Computed values

| Compound | Space group | Functional | Result |
|---|---|---|---|
| orthorhombic NiSbTe | #31 | r²SCAN | EFG Vzz (Ni) 2.06 ×10²¹ V/m²; EFG asymmetry parameter η at the Ni site 0.06; absolute value of the nuclear quadrupole coupling constant of nickel 8.06 MHz; highest zero-field quadrupole resonance frequency of the Ni nuclei 4.03 MHz; EFG Vzz (Sb) 24.6 ×10²¹ V/m²; EFG asymmetry parameter η at the Sb site 0.03 |
| orthorhombic YPdAu2 | #59 | r²SCAN | EFG Vzz (Y) 3.64 ×10²¹ V/m²; EFG asymmetry parameter η at the Y site 0.26; EFG Vzz (Pd) 15.0 ×10²¹ V/m²; EFG asymmetry parameter η at the Pd site 0.21; absolute value of the nuclear quadrupole coupling constant of palladium 240 MHz; highest zero-field quadrupole resonance frequency of the Pd nuclei 71.4 MHz |
| orthorhombic C2H6MnO6S | #70 | r2SCAN+U+rVV10 | EFG Vzz (S) -0.42 ×10²¹ V/m²; EFG asymmetry parameter η at the S site 0.33; absolute value of the nuclear quadrupole coupling constant of sulfur 0.701 MHz; highest zero-field quadrupole resonance frequency of the S nuclei 0.357 MHz |
| orthorhombic AgAuZn3 | #63 | r²SCAN | EFG Vzz (Ag) 3.63 ×10²¹ V/m²; EFG asymmetry parameter η at the Ag site 0.76 |
| triclinic Ba3Bi2RuO9 | #2 | r²SCAN | EFG Vzz (Ru) 1.80 ×10²¹ V/m²; EFG asymmetry parameter η at the Ru site 0.16; absolute value of the nuclear quadrupole coupling constant of ruthenium 20.0 MHz; highest zero-field quadrupole resonance frequency of the Ru nuclei 5.97 MHz |
| monoclinic Na3Ce2ScS6 | #12 | r²SCAN | EFG Vzz (Sc) -0.36 ×10²¹ V/m²; EFG asymmetry parameter η at the Sc site 0.23; absolute value of the nuclear quadrupole coupling constant of scandium 1.91 MHz; highest zero-field quadrupole resonance frequency of the Sc nuclei 0.406 MHz |
| orthorhombic Y2PdAu3 | #25 | r²SCAN | EFG Vzz (Pd) -13.0 ×10²¹ V/m²; EFG asymmetry parameter η at the Pd site 0.55; absolute value of the nuclear quadrupole coupling constant of palladium 208 MHz; highest zero-field quadrupole resonance frequency of the Pd nuclei 59.2 MHz |
| tetragonal YbNi2P2 | #139 | r²SCAN | EFG Vzz (Ni) 1.19 ×10²¹ V/m²; EFG asymmetry parameter η at the Ni site 0.00; absolute value of the nuclear quadrupole coupling constant of nickel 4.67 MHz; highest zero-field quadrupole resonance frequency of the Ni nuclei 2.33 MHz; EFG Vzz (P) 5.97 ×10²¹ V/m²; EFG asymmetry parameter η at the P site 0.00 |
| trigonal CaMgNi2Ge2 | #164 | r²SCAN | EFG Vzz (Ca) -0.89 ×10²¹ V/m²; EFG asymmetry parameter η at the Ca site 0.00; absolute value of the nuclear quadrupole coupling constant of calcium 0.883 MHz; highest zero-field quadrupole resonance frequency of the Ca nuclei 0.189 MHz; EFG Vzz (Mg) 1.46 ×10²¹ V/m²; EFG asymmetry parameter η at the Mg site 0.00 |
| hexagonal Dy3WO6(BO3) | #173 | r²SCAN | EFG Vzz (W) -26.1 ×10²¹ V/m²; EFG asymmetry parameter η at the W site 0.00; EFG Vzz (B) 2.76 ×10²¹ V/m²; EFG asymmetry parameter η at the B site 0.00; absolute value of the nuclear quadrupole coupling constant of boron 2.71 MHz; highest zero-field quadrupole resonance frequency of the B nuclei 1.35 MHz |
| Mo3CoPtN | P213 | r²SCAN | EFG Vzz (Mo) 5.78 ×10²¹ V/m²; EFG asymmetry parameter η at the Mo site 0.74; absolute value of the nuclear quadrupole coupling constant of molybdenum 3.08 MHz; highest zero-field quadrupole resonance frequency of the Mo nuclei 0.850 MHz; EFG Vzz (Co) -0.83 ×10²¹ V/m²; EFG asymmetry parameter η at the Co site 0.00 |
| monoclinic Ba2Pd2Sb | #15 | r2SCAN+rVV10 | EFG Vzz (Ba) 8.38 ×10²¹ V/m²; EFG asymmetry parameter η at the Ba site 0.84; absolute value of the nuclear quadrupole coupling constant of barium 47.8 MHz; highest zero-field quadrupole resonance frequency of the Ba nuclei 26.6 MHz; EFG Vzz (Pd) 16.1 ×10²¹ V/m²; EFG asymmetry parameter η at the Pd site 0.32 |
| NbWMo3 | C2/m | r²SCAN | EFG Vzz (Nb) -1.61 ×10²¹ V/m²; EFG asymmetry parameter η at the Nb site 0.82; absolute value of the nuclear quadrupole coupling constant of niobium 12.4 MHz; highest zero-field quadrupole resonance frequency of the Nb nuclei 1.96 MHz; EFG Vzz (W) -1.99 ×10²¹ V/m²; EFG asymmetry parameter η at the W site 0.29 |
| monoclinic YScC | #11 | r2SCAN+rVV10 | EFG Vzz (Y) -3.30 ×10²¹ V/m²; EFG asymmetry parameter η at the Y site 0.69; EFG Vzz (Sc) 0.87 ×10²¹ V/m²; EFG asymmetry parameter η at the Sc site 0.81; absolute value of the nuclear quadrupole coupling constant of scandium 4.64 MHz; highest zero-field quadrupole resonance frequency of the Sc nuclei 0.924 MHz |
| tetragonal ZrGa | #141 | r²SCAN | EFG Vzz (Zr) -1.95 ×10²¹ V/m²; EFG asymmetry parameter η at the Zr site 0.22; absolute value of the nuclear quadrupole coupling constant of zirconium 8.29 MHz; highest zero-field quadrupole resonance frequency of the Zr nuclei 2.46 MHz; EFG Vzz (Ga) 2.60 ×10²¹ V/m²; EFG asymmetry parameter η at the Ga site 0.89 |
| orthorhombic Sc3Co | #62 | r²SCAN | EFG Vzz (Co) 6.71 ×10²¹ V/m²; EFG asymmetry parameter η at the Co site 0.44; absolute value of the nuclear quadrupole coupling constant of cobalt 68.2 MHz; highest zero-field quadrupole resonance frequency of the Co nuclei 14.3 MHz |
| LaAg3Zn2 | Cmcm | r²SCAN | EFG Vzz (La) 5.42 ×10²¹ V/m²; EFG asymmetry parameter η at the La site 0.61; absolute value of the nuclear quadrupole coupling constant of lanthanum 27.0 MHz; highest zero-field quadrupole resonance frequency of the La nuclei 5.57 MHz; EFG Vzz (Zn) -1.54 ×10²¹ V/m²; EFG asymmetry parameter η at the Zn site 0.10 |
| Sr2PtZn | Amm2 | r²SCAN | EFG Vzz (Zn) 5.65 ×10²¹ V/m²; EFG asymmetry parameter η at the Zn site 0.98; absolute value of the nuclear quadrupole coupling constant of zinc 16.7 MHz; highest zero-field quadrupole resonance frequency of the Zn nuclei 4.42 MHz |
| orthorhombic Sr3VBr8 | #21 | r2SCAN+U+rVV10 | EFG Vzz (V) -0.65 ×10²¹ V/m²; EFG asymmetry parameter η at the V site 0.34; absolute value of the nuclear quadrupole coupling constant of vanadium 0.823 MHz; highest zero-field quadrupole resonance frequency of the V nuclei 0.174 MHz |
| tetragonal Al2CO | #115 | r²SCAN | EFG Vzz (O) -2.55 ×10²¹ V/m²; EFG asymmetry parameter η at the O site 0.00; absolute value of the nuclear quadrupole coupling constant of oxygen 1.58 MHz; highest zero-field quadrupole resonance frequency of the O nuclei 0.474 MHz |
| monoclinic LiSnN | #12 | r2SCAN+rVV10 | EFG Vzz (N) -2.59 ×10²¹ V/m²; EFG asymmetry parameter η at the N site 0.61; absolute value of the nuclear quadrupole coupling constant of nitrogen 1.28 MHz; highest zero-field quadrupole resonance frequency of the N nuclei 1.15 MHz |
| cubic Ca3LaAs3 | #198 | r2SCAN+rVV10 | EFG Vzz (La) -4.95 ×10²¹ V/m²; EFG asymmetry parameter η at the La site 0.00; absolute value of the nuclear quadrupole coupling constant of lanthanum 24.7 MHz; highest zero-field quadrupole resonance frequency of the La nuclei 5.29 MHz; EFG Vzz (As) 5.96 ×10²¹ V/m²; EFG asymmetry parameter η at the As site 0.80 |
| monoclinic MnZr2TaO8 | #12 | r2SCAN+U | EFG Vzz (Mn) 2.84 ×10²¹ V/m²; EFG asymmetry parameter η at the Mn site 0.23; absolute value of the nuclear quadrupole coupling constant of manganese 22.6 MHz; highest zero-field quadrupole resonance frequency of the Mn nuclei 6.72 MHz; EFG Vzz (Zr) 5.09 ×10²¹ V/m²; EFG asymmetry parameter η at the Zr site 0.93 |
| trigonal Rb2Cd2Si2O7 | #162 | r²SCAN | EFG Vzz (Si) 4.09 ×10²¹ V/m²; EFG asymmetry parameter η at the Si site 0.00 |